First-principles data

Fm-3m PbSe(100) on C2/m BiSe2(10-1); r2SCAN+rVV10 with HSE06 band edges; valence offset (film less substrate) 0.722 eV; conduction offset (film less substrate) 0.0885 eV
cubic MgAl2O4(100)/cubic GeTe(100) junction; r2SCAN+rVV10 with HSE06 band edges; valence offset (film less substrate) -4.69 eV; conduction offset (film less substrate) 2.29 eV
tetragonal CuAlS2(101)/tetragonal ZnGeP2(101) junction, coincidence cell 2; HSE06 (remark: this method missed its lab check); valence offset (film less substrate) -0.63 eV
P31c Si3N4(10-10) on R-3m NaLuS2(10-14); r2SCAN+rVV10 with HSE06 band edges; valence offset (film less substrate) -0.592 eV; conduction offset (film less substrate) 2.30 eV
chalcopyrite AgGaTe2(101)/hexagonal GaN(11-20) junction; r2SCAN+rVV10 with HSE06 band edges; valence offset (film less substrate) 1.61 eV; conduction offset (film less substrate) -0.532 eV
loellingite FeAs2(101)/tetragonal Ba2SnO4(001) junction; r2SCAN+rVV10 with HSE06 band edges; valence offset (film less substrate) 2.67 eV; conduction offset (film less substrate) -0.432 eV
F-43m ZnTe(110) on Fd-3m Bi2Sn2O7(110); r2SCAN+rVV10 with HSE06 band edges; valence offset (film less substrate) 2.88 eV
tetragonal ZnSnAs2(110)/tetragonal CdSnP2(110) junction; r2SCAN+rVV10 with HSE06 band edges (remark: not checked against measurements); valence offset (film less substrate) 0.44 eV; conduction offset (film less substrate) -0.12 eV